Computed values

With r2SCAN, we obtain for PdGe2 (space group Fm-3m) a cell volume (12 atoms) of 217.3 Å³.
With PET-OMat-S (machine-learned potential), we obtain for Hf3TiGa4Sb4 (space group I4mm) a cell volume (24 atoms) of 507.5 Å³ and a volume per atom of 21.15 Å³.
With PBE, we obtain for LuTaO4 (space group Pc) a cell volume of 147.6 Å³, a number of formula units Z of 2 and a volume per atom of 12.30 Å³.
With PBEsol, we obtain for ordered MnSe0.5Te0.5 (space group R3m) (remark: not the ground state) a cell volume (hexagonal axes) of 324.2 Å³, a number of atoms in the cell of 12 and a volume per atom of 27.02 Å³.
With r2SCAN, we obtain for LiTiNb2In2 (space group P4mm) a cell volume of 112.0 Å³ and a number of atoms in the cell of 6.
Calculations on Ti5Tl (space group R32) with r2SCAN yield a cell volume (hexagonal axes, 18 atoms) of 324.4 Å³ and a volume per atom of 18.02 Å³.
Calculations on LuMnAl (space group Imma) with PBEsol yield a cell volume of 205.3 Å³ and a number of formula units Z of 4.
With PET-OMAD-S (machine-learned potential), we obtain for Ag2Al2SeS3 (space group C2/m) a cell volume of 928.1 Å³ and a number of atoms in the cell of 32.
With PBE, we obtain for KBa4Fe10As10 (space group I4/m) a cell volume of 1011 Å³ and a number of atoms in the cell of 50.
With r2SCAN, we obtain for ThPt2Ge2 (space group P4/nmm) a cell volume of 190.6 Å³ and a number of atoms in the cell of 10.
With PET-OMAD-S (machine-learned potential), we obtain for SiC (space group C2/c) a cell volume (Z = 8) of 172.0 Å³.
Calculations on YPd4AuAl2 (space group I4/mmm) with r2SCAN yield a cell volume of 257.0 Å³, a number of atoms in the cell of 16 and a volume per atom of 16.06 Å³.
Calculations on PdPtF6 (space group R-3) with rev-vdW-DF2 yield a cell volume (hexagonal axes) of 315.3 Å³ and a number of atoms in the cell of 24.
Calculations on Na2AuSn (space group F-43m) with PBEsol yield a cell volume of 335.4 Å³ and a number of formula units Z of 4.
With r2SCAN, we obtain for CuHg2BSe4 (space group I-4) a cell volume of 358.7 Å³ and a number of formula units Z of 2.
Calculations on α-ZrSi (space group Pnma) with revPBE yield a cell volume (8 atoms) of 143.8 Å³.